Simulation summary

Crystal & Space group & Method & Formation energy [eV atom⁻¹] \\
\hline
LiNiSbO₄ & #74 & HSE06 & -1.66 \\